DFT results

With r2SCAN+rVV10, we obtain for Nb(110) on anti-CdI2-structured Nb<sub>2</sub>C(01−11) a W<sub>sep</sub> of 4.16 J m⁻², a work of adhesion (capped at twice the metal surface energy) of 4.16 J m⁻², a Young's contact angle of 47.4 degrees and an equilibrium interface separation d<sub>eq</sub> of 2.23 Å.
Calculations on cubic GaSb(110) grown on cubic PbS(110), coincidence cell 3 with r2SCAN+rVV10 yield a W<sub>sep</sub> of 0.940 J m⁻², a shortest film–substrate distance of 2.36 Å and an interface dipole potential step ΔV of 0.615 eV.
With r2SCAN+rVV10, we obtain for tetragonal AgInSe<sub>2</sub>(110) grown on PuBr3-type DyCl<sub>3</sub>(010) a W<sub>sep</sub> of 0.17 J m⁻², a shortest film–substrate distance of 3.46 Å and an interface dipole potential step ΔV of 0.13 eV.
With r2SCAN+rVV10, we obtain for orthorhombic Ge<sub>2</sub>ON<sub>2</sub>(110) grown on hexagonal WS<sub>2</sub>(0001) a W<sub>sep</sub> of 0.323 J m⁻², a shortest film–substrate distance of 2.73 Å and an interface dipole potential step ΔV of 0.629 eV.
Calculations on R-3m Sb2Te3(0001) on P63/mmc TlInS2(0001) with r2SCAN+rVV10 yield a W<sub>sep</sub> of 0.249 J m⁻², a shortest film–substrate distance of 3.48 Å and an interface dipole potential step ΔV of 0.390 eV.
With r2SCAN+rVV10, we obtain for body-centered cubic Mo(110) grown on cubic ZrIr<sub>3</sub>(110) a W<sub>sep</sub> of 5.71 J m⁻², a shortest film–substrate distance of 2.50 Å and a ΔΦ (Mo relative to ZrIr<sub>3</sub>) of -0.17 eV.
With r2SCAN+rVV10, we obtain for I4/mmm Ba2HfS4(001) on R-3 NiTiO3(10-11) a W<sub>sep</sub> of 1.01 J m⁻², a shortest film–substrate distance of 2.34 Å and an interface dipole potential step ΔV of -1.68 eV.
Calculations on tetragonal TiAl(110) grown on tetragonal ZrAl<sub>3</sub>(001) with r2SCAN+rVV10 yield a W<sub>sep</sub> of 3.93 J m⁻², a shortest film–substrate distance of 2.73 Å and a ΔΦ (TiAl relative to ZrAl<sub>3</sub>) of -0.07 eV.
Calculations on fcc Ni(100) grown on t-ZrO<sub>2</sub>(001) with r2SCAN+rVV10 (remark: this method failed a lab check: work of separation) yield a W<sub>sep</sub> of 2.08 J m⁻².
Calculations on P-3m1 Pr2O2S(01-11) on R-3m RbHoSe2(10-11) with r2SCAN+rVV10 yield a W<sub>sep</sub> of 0.97 J m⁻², a shortest film–substrate distance of 2.20 Å and an interface dipole potential step ΔV of 0.30 eV.
With r2SCAN+rVV10, we obtain for Cd(0001) on ZrO<sub>2</sub>(001) (tetragonal zirconia type) (remark: this method failed a lab check: a work of adhesion's change between two substrates) a W<sub>sep</sub> of 0.53 J m⁻², a work of adhesion (capped at twice the metal surface energy) of 0.53 J m⁻² and a Young's contact angle of 81 degrees.
Calculations on face-centered cubic Pt(110) grown on cubic GaAs(110) with r2SCAN+rVV10 (remark: this method failed a lab check: work of separation) yield a W<sub>sep</sub> of 2.86 J m⁻².
With r2SCAN+rVV10, we obtain for cubic GaP(110) grown on tetragonal AlInP<sub>2</sub>(100) [zincblende (110)] a W<sub>sep</sub> of 2.10 J m⁻², a shortest cross-interface distance d<sub>min</sub> of 2.37 Å and an interfacial dipole shift of 0.05 eV.
Calculations on monoclinic Ta<sub>2</sub>Se<sub>3</sub>(10-1) grown on rhombohedral Bi(01-12) with r2SCAN+rVV10 yield a W<sub>sep</sub> of 0.48 J m⁻², a shortest film–substrate distance of 3.26 Å and a ΔΦ (Ta<sub>2</sub>Se<sub>3</sub> relative to Bi) of 0.61 eV.
Calculations on cubic ScN(100) grown on B1 MgO(100) with r2SCAN+rVV10 yield a W<sub>sep</sub> of 0.593 J m⁻², a shortest film–substrate distance of 2.42 Å and an interface dipole potential step ΔV of 0.558 eV.
Calculations on tetragonal MoO<sub>2</sub>(101) grown on orthorhombic Zr<sub>3</sub>AlN(001) with r2SCAN+rVV10 yield a W<sub>sep</sub> of 3.41 J m⁻² and a shortest film–substrate distance of 2.03 Å.